Q: What does r2SCAN give for a pair of Al_Zr and Zr_Al antisite defects in rhombohedral Zr₃Al₄C₆ (zirconium aluminum carbide) [R3̄m, #166] (charge: 0)?
A: The energy to exchange two nearby atoms is 3.11 eV.

Task: estimate the r2SCAN result for a pair of In_Mo and Mo_In antisite defects in rhombohedral In₆MoO₁₂ (indium molybdenum oxide) [R3̄, #148] (charge: 0).
Answer: energy to exchange two nearby atoms 1.09 eV

Task: estimate the r2SCAN result for a pair of La_W and W_La antisite defects in triclinic La₂W₂O₉ (charge: 0).
Answer: energy to exchange two nearby atoms 4.53 eV

Task: estimate the r2SCAN result for a pair of Au_Sn and Sn_Au antisite defects in delta-AuSn [P6₃/mmc, #194] (charge: 0).
Answer: energy to exchange two nearby atoms 1.08 eV

Q: What does r2SCAN give for a pair of B_Ni and Ni_B antisite defects in tetragonal dinickel boride [I4/mcm, #140] (charge: 0) (remark: ends as another defect, in which an exchanged atom lies far from the site that it was given)?
A: The energy to exchange two nearby atoms is 2.59 eV.

Task: estimate the r2SCAN+rVV10 result for S and Sb on each other's sites in stibnite Sb2S3 [Pnma] (charge: 0).
Answer: energy to exchange two nearby atoms 2.40 eV

Q: What does r2SCAN give for a pair of Cu_Si and Si_Cu antisite defects in tetragonal Nb₅Cu₄Si₄ (niobium copper silicide) [I4/m, #87] (charge: 0)?
A: The energy to exchange two nearby atoms is 2.05 eV.

Q: What does r2SCAN+rVV10 give for a pair of Ba_U and U_Ba antisite defects in tetragonal Ba₂US₆ (barium uranium sulfide) [P4₂/nmc, #137] (charge: 0)?
A: The energy to exchange two nearby atoms is 2.39 eV.

Task: estimate the r2SCAN result for a pair of Ca_Ga and Ga_Ca antisite defects in hexagonal Ca₆GaN₅ (calcium gallium nitride) [P6₃/mcm, #193] (charge: 0).
Answer: energy to exchange two nearby atoms 3.09 eV

Task: estimate the r2SCAN result for Ni and Sn on each other's sites in shandite-type Ni3Sn2S2 [R-3m] (charge: 0) (remark: ends as another defect, in which an exchanged atom lies far from the site that it was given).
Answer: energy to exchange two nearby atoms 3.69 eV

Task: estimate the r2SCAN+U result for a pair of Ni_Pd and Pd_Ni antisite defects in rhombohedral NiPdF₆ (nickel palladium fluoride) [R3̄, #148] (charge: 0).
Answer: energy to exchange two nearby atoms 1.82 eV

Q: What does r2SCAN+rVV10 give for a pair of S_Sn and Sn_S antisite defects in ottemannite tin sesquisulfide (charge: 0)?
A: The energy to exchange two nearby atoms is 2.91 eV.

Task: estimate the r2SCAN result for a pair of C_Si and Si_C antisite defects in cubic Si₇C [P4̄3m, #215] (charge: 0).
Answer: energy to exchange two nearby atoms -1.13 eV